DFT results

r²SCAN run on La4Os6O19 (space group I23) finished: magnetisation = 0.063 T, spin polarisation at Fermi level = -94 %
HSE06 run on K2AuH (space group No. 63) finished: calculated band gap = 0.61 eV
HSE06 run on pseudobrookite-type cobalt dititanate finished: highest vibration at Γ, without the longitudinal shift, in HSE06 = 793 cm⁻¹, scattering efficiency of the strongest Raman line above 50 cm⁻¹ in HSE06 = 599.9 10⁻⁹ per cm and steradian, scattering efficiency of all the Raman lines above 50 cm⁻¹, longitudinal ones aside, in HSE06 = 2792.1 10⁻⁹ per cm and steradian, share of the strongest Raman line in the spectrum's area, in HSE06 = 21 %
r2SCAN+rVV10 run on Ta2MoS4Se2 (space group No. 187), +3% biaxial strain in (0001), no Poisson relaxation finished: mean distance to the nearest neighbour = 2.515 Å, shortest distance from S to its first shell of neighbours = 2.494 Å, longest distance from S to its first shell of neighbours = 2.499 Å
r2SCAN+rVV10 run on amorphous aluminum oxynitride (N/(N+O) = 0.5) (remark: a learned potential made the glass) finished: electronic dielectric constant = 3.60, static dielectric constant = 9.64
r²SCAN run on Ge4C (space group No. 160), (0001) in-plane biaxial strain of +3% finished: lowest optical phonon at the zone centre (negative if imaginary) = 53.92 cm⁻¹
r²SCAN run on V2RhPtH (space group No. 123) finished: states at the Fermi level = 0.49 per eV per atom
r²SCAN run on CaLaIr2Ga (space group No. 44) (remark: metallic, and in good metals electrons carry most of the heat) finished: bulk over shear modulus = 2.69, longitudinal sound speed = 3.98 km/s, transverse sound speed = 1.98 km/s, mean sound speed = 2.23 km/s, Debye temperature = 239 K, minimum lattice thermal conductivity = 0.58 W/(m K)
r2SCAN+rVV10 with HSE06 band edges run on 2H-tungsten telluride, point defect Sb_{Te} finished: transition level above valence band (0/-1) = 0.09 eV, transition level below conduction band (0/-1) = 1.15 eV
r²SCAN run on MnFe2Ru (space group No. 216) finished: colour CIELAB (L*) = 84, colour CIELAB (a*) = 0.00, colour CIELAB (b*) = 4, colour CIELAB (C*) = 4
r²SCAN run on V3WRu2 (space group P4/mmm) finished: net spin moment (with spin-orbit coupling) = 0.81 μB per formula unit
r²SCAN run on Ti2TaRh3 (space group No. 123) finished: resistivity times mean free path along worst axis = 9.07 ×10⁻¹⁶ Ω m²
r2SCAN+U run on Ho2NiB4O10 (space group No. 14) finished: elastic constant (C46) = 0.0 GPa
PET-OMAD-S+D3(BJ) (machine-learned potential) run on SbInSeTe2 (space group R3m), sheet, 1 layer finished: cleavage energy = 0.74 J/m2
r²SCAN run on ScNi8 (space group No. 139) finished: magnetisation = 0.46 T, spin polarisation at Fermi level = -63 %
r2SCAN with HSE06 band edges run on HoCuS2 (space group No. 62), point defect N_{S}, 4c site at fractional coordinates (0.3, 0.25, 0.26), growth optimized for forming this defect (remark: further charges may be stable) finished: formation energy with Fermi level in mid gap = 1.69 eV